Calculated properties

Calculations on NaZnNb3O9 (Cc) with DFT-r2SCAN yield a unit cell volume of 672.0 Å³ and a number of formula units Z of 4.
Calculations on LTON (P1) with DFT-r2SCAN yield a conventional cell volume of 246.2 Å³ and a number of formula units Z of 4.
Calculations on Y2CoCrO6 (R-3) with DFT-PBEsol yield a cell volume V (hexagonal axes, 30 atoms) of 308.5 Å³ and a volume per atom of 10.28 Å³.
With MACE-MPA-0 (machine-learned potential), we obtain for BaS6 (C2/c) a volume of the conventional unit cell of 820.1 Å³ and a number of formula units Z of 4.
With PBE+U, we obtain for MgEuPdIn3 (P21/m) a unit cell volume of 297.1 Å³, a number of atoms in the cell of 12 and a volume per atom of 24.76 Å³.
Calculations on SrInGa (P3m1) with DFT-HSE06 (remark: doubtful: it relaxed to a cell whose proportions differ from the given one's by over 8%) yield a unit cell volume of 88.68 Å³ and a number of formula units Z of 1.
With DFT-r2SCAN, we obtain for Ru3CuZn4 (Cmcm) a unit cell volume of 423.3 Å³, a number of atoms in the cell of 32 and a volume per atom of 13.23 Å³.
With r2SCAN+rVV10, we obtain for CaIn2Te3I2 (P3m1) a unit cell volume of 293.3 Å³ and a number of formula units Z of 1.
Calculations on FeCo2Al4 (I4/mmm) with MACE-MPA-0 (machine-learned potential) yield a unit cell volume (Z = 2) of 182.1 Å³.
Calculations on Hg2ZnTe3 (P-3m1) with LAK yield a unit cell volume (6 atoms) of 174.8 Å³.
With DFT (LDA), we obtain for potassium hexabromoselenate(IV) (Fm-3m) a unit-cell volume of 1045 Å³, a number of formula units Z of 4 and a volume per atom of 29.03 Å³.
With DFT-r2SCAN, we obtain for Ca3Co4Si4 (I-43m) a volume of the unit cell (22 atoms) of 355.5 Å³ and a volume per atom of 16.16 Å³.
With DFT-r2SCAN, we obtain for MgHfF6 (Fm-3m) a unit cell volume of 503.0 Å³, a number of atoms in the cell of 32 and a volume per atom of 15.72 Å³.
With DFT-r2SCAN, we obtain for Ti3Mn2Au (P4/mmm) a volume of the conventional unit cell (Z = 1) of 92.40 Å³.
With DFT-PBE, we obtain for SrZn2OS2 (Pmn2_1) a conventional cell volume (Z = 2) of 241.3 Å³.
Calculations on thulium sesquisulfide (P2_1/m) with DFT-r2SCAN yield a conventional cell volume (20 atoms) of 442.0 Å³ and a volume per atom of 22.10 Å³.
With PET-OMAD-S (machine-learned potential), we obtain for Cs2WO3 (P-62c) a unit cell volume (12 atoms) of 332.4 Å³ and a volume per atom of 27.70 Å³.
With PET-OMat-S (machine-learned potential), we obtain for Hf2Co4AgAu (I4/mmm) a unit cell volume (Z = 2) of 229.8 Å³.
With DFT-r2SCAN, we obtain for BaHgSnTe4 (I-4) a cell volume V (14 atoms) of 551.7 Å³ and a volume per atom of 39.41 Å³.
With r2SCAN+rVV10, we obtain for Ca(NH3)(H5BN)2 (P2_1/c) a cell volume (Z = 4) of 620.9 Å³.
Calculations on LiSr2Zn2GaN4 (Cm) with DFT-r2SCAN yield a cell volume V of 793.2 Å³, a number of formula units Z of 6 and a volume per atom of 13.22 Å³.
Calculations on RaSrI3 (Cmc2_1) with r2SCAN+rVV10 yield a unit-cell volume of 1740 Å³, a number of atoms in the cell of 40 and a volume per atom of 43.49 Å³.
With r2SCAN+rVV10, we obtain for Cs4RbKSb2 (P-6m2) a volume of the conventional unit cell of 403.0 Å³ and a number of formula units Z of 1.
With DFT-PBEsol, we obtain for ordered InAs0.25Sb0.75 (Fmm2) a volume of the conventional unit cell of 1055 Å³ and a number of atoms in the cell of 32.